Formula  Space group  System  Functional  Remark  Result
OsNb$_{15}$N$_{16}$  Fmm2, orthorhombic  dilute Os solute  r2SCAN meta-GGA  -  impurity solution enthalpy 4.04 eV; E$_{sol}$(dopant) at the solubility limit 4.04 eV; volume change per dopant atom 0.4 Å^3
Ti$_{16}$Ru$_{15}$Te  Fm-3m, cubic  dilute Te solute  r2SCAN meta-GGA  with the Te on Ti  impurity solution enthalpy 0.37 eV; E$_{sol}$(dopant) at the solubility limit 0.97 eV; volume change per dopant atom 4.1 Å^3; dopant–vacancy binding energy 0.53 eV
W$_{15}$IrB$_{16}$  C2, monoclinic  dilute Ir solute  r2SCAN meta-GGA  -  impurity solution enthalpy 1.01 eV; E$_{sol}$(dopant) at the solubility limit 1.41 eV; volume change per dopant atom 0.3 Å^3; dopant–vacancy binding energy 0.41 eV